Compound  Symmetry  System  Method  Remark  Softest optical mode frequency at q = 0 (negative if unstable) [cm⁻¹]
tellurium disulfide  #5  sheared by +4.5% between the [001] and [010] axes  PET-MAD-S 1.6+D3(BJ) (machine-learned potential)  doubtful: it relaxed to a cell whose proportions differ from the given one's by over 8%  132.4
MgZrAuAg  F-43m  -  DFT-PBEsol  -  84.46
hexagonal diamond silicon  -  ε_biax = +2% in the (112̄0) plane, all other strains zero  DFT-r2SCAN  -  116.6
SrCaAg4S4  C2/m  on the lattice of BaCaAg4S4  PET-OMAD-S+D3(BJ) (machine-learned potential)  -  42.93
AlCd₂  #65  cell parameters taken from Zn₂Al  PET-OMAD-S (machine-learned potential)  -  114.5
copper metasilicate  #51  -  SevenNet-0+D3(BJ) (machine-learned potential)  not the ground state  55.36
Pt₃Hf₅  #115  uniaxial strain ∥ [001]: +1%  PET-MAD-S 1.6 (machine-learned potential)  -  52.49
WC-type zirconium monosulfide  -  ε_biax = +2% in the (101̄0) plane, all other strains zero  HISS  -  296.5